Calculated properties

YHg in Pm-3m was studied in r²SCAN, where its electrons per atom (filled shells, Y 4d) equals 2.3, its band centre from the Fermi level (filled shells, Y 4d) equals -2.07 eV, its electrons per atom (filled shells, Hg 5d) equals 9.8 and its band centre from the Fermi level (filled shells, Hg 5d) equals -7.77 eV. NbCo7 in Fm-3m was studied in r²SCAN, where its mean Bader basin volume (Nb) equals 12.1 Å³ and its mean Bader basin volume (Co) equals 11.5 Å³. ZnMoO4 in P2/c (+1.5% uniaxial strain along [001]) was studied in PBEsol, where its lowest optical phonon at the zone centre (negative if imaginary) equals 88.96 cm⁻¹. Within HSE06, SiP2O7 in P6_3/m is found to have a calculated least direct gap of 8.19 eV and a calculated band gap with spin-orbit coupling of 8.18 eV. A C substitutional on As (C_As) in luzonite Ga3AlAs4 in P-43m was studied in r²SCAN with HSE06 band edges, where its transition level above valence band (0/-1) equals 0.04 eV and its transition level below conduction band (0/-1) equals 1.62 eV. Sr4Bi2S in I4/mmm was studied in HSE06, where its calculated band gap equals 0.88 eV. Within r²SCAN+U shifted to the HSE06 gap, In2USnBr8 in P-1 is found to have a refractive index at long wavelengths of 2.05, an electronic permittivity of 4.21, a refractive index at 589 nm of 2.24, a birefringence at long wavelengths of 0.153, a birefringence at 589 nm of 0.340 and an onset of direct absorption at 1 per μm of 2.09 eV. Y4ScPd5 in P4/mmm was studied in r²SCAN, where its permittivity at 633 nm (ε1) equals -6.9 and its permittivity at 633 nm (ε2) equals 7.9. barium(110) in contact with magnesium silicon nitride (100) was studied in r²SCAN+rVV10 (remark: this method failed its lab check), where its work of separation equals 1.65 J/m², its work of adhesion (at most twice the metal's surface energy) equals 0.80 J/m² and its contact angle equals 0 degrees. Within HSE06, an interstitial H atom (H_i) in BaHf(PO4)2 in C2/m (remark: further charges may be stable) is found to have a transition level above valence band (+1/-1) of 4.58 eV and a transition level below conduction band (+1/-1) of 2.25 eV. Within r²SCAN, the (120) surface of Ta4Ga2N in Pbam is found to have a surface energy of 2.44 J/m2. PrAgSn in P6_3mc was studied in HSE06, where its undoped Seebeck coefficient (a, 300 K) equals -15 μV/K, its undoped Seebeck coefficient (a, 600 K) equals -21 μV/K, its undoped Seebeck coefficient (a, 900 K) equals -22 μV/K, its undoped Seebeck coefficient (c, 300 K) equals -27 μV/K, its undoped Seebeck coefficient (c, 600 K) equals -44 μV/K and its undoped Seebeck coefficient (c, 900 K) equals -49 μV/K. Within r²SCAN, Hf5TaSi4 in P4/m is found to have a mean Bader charge (Hf) of 1.24 e, a mean Bader charge (Ta) of 0.28 e and a mean Bader charge (Si) of -1.62 e. Within HSE06, Cs2NaTlF6 in Fm-3m is found to have a calculated band gap of 5.70 eV. Within r²SCAN+rVV10, bcc tungsten(110)/β-Zr2N2S(0001) is found to have a shortest distance across of 2.04 Å and an interface dipole of 0.84 eV. LaMg6Zn6 in Immm was studied in r²SCAN, where its plasma energy equals 4.8 eV, its root mean square Fermi speed equals 0.81 ×10⁶ m/s, its states of both spins at Fermi level equals 0.26 per eV per atom, its electron phonon coupling lambda equals 0.25, its transport electron phonon coupling equals 0.25 and its phonon energy below which half of the transport coupling lies equals 13 meV. K3Mg2Cl6F in I4/mmm was studied in r²SCAN+rVV10, where its calculated band gap equals 5.83 eV. Ni5IrCu2 in Immm was studied in r²SCAN, where its magnetisation equals 0.50 T and its spin polarisation at Fermi level equals -54 %. V6Nb in R-3 was studied in MACE-MPA-0 (machine-learned potential), where its bulk modulus equals 163 GPa. Na2SnCl4I2 in I4/mmm was studied in PBEsol, where its lowest optical phonon at the zone centre (negative if imaginary) equals -83.46 cm⁻¹, its onset of strong absorption (10 per μm) equals 4.816 eV, its reflectance at 589 nm equals 13.81 %, its refractive index at 589 nm equals 2.174, its extinction coefficient at 589 nm equals 0.121 and its refractive index at 193 nm equals 2.004. TlYCrBr6 in C2 was studied in HSE06, where its calculated band gap equals 2.89 eV. Within PBEsol, GdAlO3 in R-3c (remark: without LO-TO splitting) is found to have a highest zone-center phonon of 756 cm-1. VCo4Al3 in P4/mmm was studied in LDA, where its calculated band gap equals 0.00 eV. Within r²SCAN+rVV10, K3MoO(SH)S3 in Pmn2_1 is found to have a rms displacement at 298 K (S, a) of 0.141 Å, a rms displacement at 298 K (S, b) of 0.146 Å and a rms displacement at 298 K (S, c) of 0.162 Å. Within r²SCAN+rVV10, P63/mmc V2AlC(0001) on P-3m1 BaMg2Sb2(0001) is found to have a shortest distance across of 2.80 Å and an interface dipole of 1.86 eV. Within r²SCAN, La2Cu3ZnGa4 in P-4m2 is found to have an electrons per atom (filled shells, Zn 3d) of 9.9, a band centre from the Fermi level (filled shells, Zn 3d) of -7.38 eV, an electrons per atom (filled shells, Ga 4s) of 1.3, a band centre from the Fermi level (filled shells, Ga 4s) of -6.28 eV, an electrons per atom (filled shells, Ga 4p) of 2.5 and a band centre from the Fermi level (filled shells, Ga 4p) of -2.47 eV. Within r²SCAN, MgZn2Al2 in I4/mmm is found to have a resistivity times mean free path along worst axis of 29.0 ×10⁻¹⁶ Ω m². Mn2CuGe in P4/mmm was studied in N12, where its formation energy equals -0.10 eV/atom. Li4CrRhO6 in P1 was studied in r²SCAN+U, where its electrons per atom (filled shells, Cr 3d) equals 4.0, its band centre from the valence band top (filled shells, Cr 3d) equals -3.38 eV, its electrons per atom (filled shells, Rh 4d) equals 7.0, its band centre from the valence band top (filled shells, Rh 4d) equals -3.51 eV, its electrons per atom (filled shells, O 2p) equals 5.0 and its band centre from the valence band top (filled shells, O 2p) equals -3.49 eV. Within r²SCAN, SrAg2BiF8 in P-1 is found to have a density of 6.10 g/cm³. Within r²SCAN with HSE06 band edges, a Sn substitutional on Sb (Sn_Sb) in NbRuSb half-Heusler (in the growth regime where the defect forms most readily) is found to have a formation energy with Fermi level at valence band top (charge 0) of 0.70 eV and a formation energy with Fermi level at valence band top (charge -1) of 0.71 eV. Within PBEsol, IrAl2 in Fm-3m is found to have a formation energy of -0.66 eV/atom.